With r2SCAN+rVV10, we obtain for BaCu2P2Se6 (space group P-1) a quadrupole coupling size (Cu) of 25.0 MHz, a highest NQR line (Cu) of 13.3 MHz, a field gradient Vzz (P) of -0.96 ×10²¹ V/m² and a field gradient's asymmetry (P) of 0.66.
With r²SCAN, we obtain for Ga4PdRh3Ca2 (space group No. 115) a field gradient Vzz (Ca) of 0.60 ×10²¹ V/m², a field gradient's asymmetry (Ca) of 0.63, a quadrupole coupling size (Ca) of 0.592 MHz, a highest NQR line (Ca) of 0.122 MHz, a field gradient Vzz (Pd) of 9.69 ×10²¹ V/m² and a field gradient's asymmetry (Pd) of 0.00.
Calculations on Zr4InTe8 (space group No. 166) with r2SCAN+rVV10 yield a band centre from the Fermi level (filled shells, Te 5s) of -11.49 eV, an electrons per atom (filled shells, Te 5p) of 4.4 and a band centre from the Fermi level (filled shells, Te 5p) of -3.06 eV.
With r2SCAN+U, we obtain for CoCu6F12 (space group No. 2) a volume of 11.6 Å³/atom.
With AM05, we obtain for Tl2HSeBr (space group No. 11) (remark: doubtful: it includes the strain energy of another functional's geometry) a formation energy of -0.42 eV/atom.
With r2SCAN+rVV10, we obtain for amorphous Si61Y39 oxynitride with 31% N (remark: a learned potential made the glass; this method failed its lab check; its conductivities tend to be low) a Allen-Feldman thermal conductivity (600 K) of 0.924 W/(m K).
With r2SCAN+rVV10, we obtain for MgBi (space group C2/m) an absorption of a small sphere in water (400 to 700 nm) of 14 μm²/μm³ and an absorption of a small sphere in water (700 to 1350 nm) of 3.8 μm²/μm³.
Calculations on lautite (CuAsS) (space group Pnma) (at 600 K) with r²SCAN yield a median free path (heat carriers) of 70 nm, a median speed (heat carriers) of 2.4 km/s and a median lifetime (heat carriers) of 22 ps.